First-principles data

Task: estimate the DFT-r2SCAN result for LaZnGa [C2/m].
Answer: smallest separation between any gallium atom and another atom 2.581 Å

Q: What does r2SCAN+U give for Mn3Fe2Sn(PO4)6 [P1]?
A: The elastic constant C24 is -5.8 GPa, the elastic constant C25 is 9.9 GPa, the elastic constant C26 is 10.3 GPa, the elastic constant C34 is -9.8 GPa, the elastic constant C35 is 15.6 GPa and the elastic constant C36 is 2.8 GPa.

Task: estimate the PET-OMat-S (machine-learned potential) result for Zr3Te2Se [R32].
Answer: lowest optical phonon frequency at Γ (imaginary shown as negative) 110.6 cm-1

Q: What does DFT-r2SCAN give for Nb5Rh6Ga [Immm]?
A: The 4p-projected electron count per Ga site in the occupied bands is 2.3 and the gallium 4p band centre (filled states only, Fermi level at zero) is -3.87 eV.

Task: estimate the DFT-r2SCAN result for Sc4MgCu5 [P4/mmm].
Answer: Im ε_inter at ħω = 3 eV 8.2 and Im ε_inter at ħω = 5 eV 7.9

Q: What does DFT-r2SCAN give for Cu3V4S8 [Cm]?
A: The density of states at the Fermi level is 0.21 per eV per atom.

Task: estimate the DFT-r2SCAN result for LaYAu4 [P4/mmm].
Answer: mean La Bader volume 20.1 Å3, mean Y Bader volume 14.5 Å3 and mean Au Bader volume 24.9 Å3

Q: What does DFT-HSE06 give for GaICl6 [P21]?
A: The calculated Eg is 3.44 eV.

Task: estimate the DFT-r2SCAN result for KYb3F10 [Fm-3m] (at 600 K).
Answer: cutoff frequency for 50% of the phonon heat transport in 100 nm grains 50 cm-1 and cutoff frequency for 90% of the phonon heat transport in 100 nm grains 137 cm-1

Task: estimate the DFT-r2SCAN result for MnRu2Ir5 [I4/mmm].
Answer: density of states at the Fermi level with spin-orbit coupling 0.80 per eV per atom and cohesive energy with SOC 6.07 eV atom⁻¹

Task: estimate the DFT-HSE06 result for a Sr-on-Nd antisite in double perovskite Sr2NdTaO6 (remark: 4f levels left out).
Answer: transition level (+/−) above Ev 0.88 eV and transition level (+/−) below Ec 4.39 eV

Q: What does DFT-r2SCAN give for YMn2CP [Cmcm]?
A: The real part of the dielectric function at 633 nm is 4.6 and the imaginary part of the relative permittivity at 633 nm is 17.

Q: What does r2SCAN shifted to the HSE06 gap give for LaNdAl2O6 [Imm2]?
A: The RI at 589 nm (along a) is 2.03, the nb(589 nm) is 2.02 and the n (E ∥ c, λ = 589 nm) is 2.05.

Q: What does DFT-r2SCAN give for Mn(IO3)2 [P2_1]?
A: The mean Mn Bader volume is 9.8 Å3, the mean I Bader volume is 17.1 Å3 and the mean O Bader volume is 15.8 Å3.

Task: estimate the r2SCAN+rVV10 result for VTe2 [C2/m].
Answer: V atomic magnetic moment μ(V) 1.62 μ_B

Q: What does r2SCAN+D3(BJ) give for PdNb2Se3S3 [Cm]?
A: The N(E) within ~0.4 eV of EF is 0.165 states/eV per atom and the ΔE_mix vs. C2/m PdNb2S6 and C2/m PdNb2Se6 is -1.921 meV/atom.

As measured, CsPbCl3 (Pm-3m) has a longitudinal speed of sound of 2.594 km/s (cubic perovskite, single crystal, 323 K, isotropic Hill average from single-crystal elastic constants, ultrasonic pulse), a transverse speed of sound of 1.166 km/s (cubic perovskite, 323 K, isotropic Hill average from single-crystal constants, pulse ultrasonic elastic constants) and a Debye temperature of 119 K (cubic perovskite, 323 K, from elastic constants, from Hill average velocities, pulse ultrasonic elastic constants).
Q: What does r2SCAN+rVV10 give for cubic perovskite CsPbCl3?
A: The B/G is 2.41, the vl is 3.15 km s⁻¹, the S-wave velocity VS is 1.63 km s⁻¹, the Debye-averaged speed of sound is 1.82 km s⁻¹, the Debye temperature θD is 165 K and the minimum lattice thermal conductivity is 0.33 W m⁻¹ K⁻¹.

Task: estimate the DFT-r2SCAN result for Li2NiO2 [R-3m].
Answer: lowest optical phonon frequency at Γ (imaginary shown as negative) 222.4 cm-1

Task: estimate the r2SCAN+rVV10 result for Sr2GeSe2S2 [Ama2].
Answer: ω_max 392 cm-1, highest longitudinal-optic mode frequency at the Brillouin zone centre 392 cm-1, phonon band centre 165 cm-1, equivalent Debye temperature for the first phonon frequency moment 317 K, largest gap in the phonon spectrum 60 cm-1 and ZPE 30.8 meV/atom

Task: estimate the DFT-r2SCAN result for Zn(N3)2 [C2] (remark: signs depend on the cell's orientation).
Answer: piezoelectric stress constant (e34) 0.13 C/m2 and piezoelectric stress constant (e36) 0.12 C/m2

Q: What does r2SCAN+rVV10 give for CaH4I2O10·4H2O [C2/c]?
A: The calculated Eg (direct) is 3.13 eV and the calculated band-gap energy (incl. SOC) is 3.12 eV.

Task: estimate the MS-PBEl result for ScAgGa2 [Fm-3m].
Answer: mean atomic volume 17.8 A^3/atom

Q: What does DFT-r2SCAN give for SrAuSn [P-6m2]?
A: The bare Drude plasma energy is 4.48 eV, the unscreened plasma energy (minimum over polarisation directions) is 3.59 eV, the lowest plasmon energy is 2.31 eV, the transparency window width above the plasmon energy is 0.13 eV and the solar absorptance αs (opaque) is 44 %.

Task: estimate the DFT-r2SCAN result for ordered Rb0.5Li0.5LaO2 [Cmcm].
Answer: mean atomic volume 17.3 A^3/atom